DFT results

[HSE06 hybrid DFT] Na2RuF6 (space group P42/mnm): theoretical band gap = 2.66 eV
[r2SCAN with HSE06 band edges] In₃AlN₄ (space group Cm), N_{Al} center: unpaired electrons (charge +2) = 0.00, unpaired electrons (charge +1) = 1, unpaired electrons (charge 0) = 0.00, unpaired electrons (charge -2) = 0.00
[r2SCAN meta-GGA] CuAu₄Zn₂Sn (space group R3̄m): energy of formation = -0.09 eV/atom
[r2SCAN meta-GGA] CaPdCuP2 (space group I-4m2): permittivity at 633 nm (ε1) = 1.1, permittivity at 633 nm (ε2) = 17